First-principles data

C18H12AuS12 (P-1)
functional: r2SCAN+rVV10
mean Bader basin volume V_Bader of Au: 21.7 Å^3
mean Bader basin volume V_Bader of C: 9.4 Å^3
mean Bader basin volume V_Bader of H: 6.1 Å^3
mean Bader basin volume V_Bader of S: 23.3 Å^3

6H-Ba3ZnSb2O9, geometry: r2SCAN-rVV10
functional: r2SCAN meta-GGA
optical permittivity ε_opt: 3.97

orthorhombic Co5Zn3 (Cmmm)
functional: r2SCAN meta-GGA
real permittivity ε′ at 633 nm: -9.8
absorptive part ε_2 of the complex permittivity for 633 nm light: 19

tetragonal ZrTi2Rh3 (P4/mmm)
functional: r2SCAN meta-GGA
incompressibility K: 183 GPa

Ba6TeS5 (C2/m)
functional: r2SCAN+rVV10
distance between the nearest barium and sulfur atoms: 3.11 angstrom
distance between the nearest barium and tellurium atoms: 3.38 angstrom

rhombohedral Ag3Al (R-3m)
functional: HSE12s
volume: 17 A^3/atom

La2CeYTi2O10 (Pm)
functional: r2SCAN meta-GGA
remark: the magnetic order is undecided
maximum atomic magnetic moment μ_max: 0.92 μB
magnetization: 0.05 T
E(lowest non-FM order) − E(FM): 0.0 meV per magnetic atom

triclinic MnInCr2O6 (P1), 300 K
functional: r2SCAN+U
percentage ratio of third-order to harmonic forces under classical thermal sampling: 15
four-phonon share of heat-carrying phonon scattering in per cent: 2
off-diagonal contribution to lattice thermal conductivity in percent: 3

tetragonal La2CuAu4Al3 (P-4m2)
functional: r2SCAN meta-GGA
number of 5d electrons per lanthanum atom in filled states: 2.2
La 5d-band center vs. E_F (occupied states): -2.37 eV
number of 4f electrons per lanthanum atom in filled states: 0.2
La 4f-band center vs. E_F (occupied states): -1.89 eV
number of 3d electrons per copper atom in filled states: 9.8
Cu 3d-band center vs. E_F (occupied states): -2.55 eV

trigonal Ce2ThN3 (P-3m1)
functional: r2SCAN meta-GGA
absolute local spin moment on Ce including SOC: 0.66 μB
total spin magnetic moment with spin-orbit coupling: 1.57 μB per formula unit

hexagonal LuCuO2 (P6_3/mmc), electron transport
functional: r2SCAN with spin–orbit coupling
(S²σ/τ)_max at T = 900 K: 51 ×10¹⁰ W/(m K² s)

GeO2 (C2), holes
functional: r2SCAN with spin–orbit coupling
remark: The holes are so heavy that they may hop rather than move in bands, which the calculation assumes
(S²σ/τ)_max at T = 300 K: 10 ×10¹⁰ W/(m K² s)
(S²σ/τ)_max at T = 600 K: 12 ×10¹⁰ W/(m K² s)
(S²σ/τ)_max at T = 900 K: 11 ×10¹⁰ W/(m K² s)

monoclinic barium orthogermanate (Ba2GeO4) (P2_1/c), chlorine-for-oxygen substitution (Cl_O), reduced coordinates (0.3, 0.51, 0.07), position 4e
functional: r2SCAN with HSE06 band edges
emission linewidth at 300 K for hole capture by the -1 charge state: 0.69 eV

P4mm BaTiO3(100) on Fm-3m BaS(100)
functional: r2SCAN+rVV10
work of separation: 0.764 J/m^2
shortest film–substrate distance: 2.36 angstrom
interfacial dipole: 1.09 eV

a-Si-O-N (N/(N+O) = 0.29)
functional: r2SCAN+rVV10
remark: a learned potential made the glass
density (d): 2.420 g cm⁻³
Young's modulus (Y): 108 GPa
average cation coordination number: 3.97
average bond length: 1.663 angstrom
ΔE_form: -2.28 eV atom⁻¹

monoclinic Mg2ZrTi3O10 (Cm)
functional: r2SCAN meta-GGA
enthalpy of formation: -3.3 eV atom⁻¹

trigonal LaTiNi2Ge2 (P-3m1)
functional: MACE-MPA-0 (machine-learned potential)
c44: 52.53 GPa
VRH Poisson's ratio: 0.288
longitudinal wave velocity of the polycrystalline aggregate: 5.090 km s⁻¹
transverse wave speed c_T in a polycrystalline solid: 2.776 km s⁻¹
elastic Debye temperature θ_D: 354.2 K

monoclinic MgTeO4 (P2/c), fluorine-for-oxygen substitution (F_O), Wyckoff position 4g (0.24, 0.12, 0.59), in equilibrium with the host's decomposition products
functional: r2SCAN with HSE06 band edges
energy of formation for net charge +1 with the electron chemical potential at the VBM: -1.43 eV
energy of formation for net charge -1 with the electron chemical potential at the VBM: 4.24 eV

Heusler Co2TiSn(111) slab (Fm-3m), terminated by a half-occupied layer of Ti, with Co beneath
functional: r2SCAN meta-GGA
work function Φ: 3.4 eV

Rb2NaNbTe4 (I-42m)
functional: r2SCAN+rVV10
calculated smallest same-k valence-to-conduction gap with SOC: 1.02 eV

Fr2PtSe2 (Immm)
functional: r2SCAN+rVV10
mean Bader basin volume V_Bader of Fr: 38.9 Å^3
mean Bader basin volume V_Bader of Pt: 25.3 Å^3
mean Bader basin volume V_Bader of Se: 30.5 Å^3

MgMnB4 (P6/mmm)
functional: r2SCAN meta-GGA
avg. Bader charge (Mg): 1.68 e
avg. Bader charge (Mn): 1.07 e
avg. Bader charge (B): -0.69 e

1T-hafnium disulfide, hydrogen interstitial (H_i)
functional: HSE06 hybrid DFT
E(1+/1-) - E_VBM: 1.73 eV
E_CBM - E(1+/1-): 0.13 eV

orthorhombic cesium tetrafluoroantimonate(III) (CsSbF4) (Pbam)
functional: r2SCAN meta-GGA
energy separation ΔE to the next valence band: 0.00 eV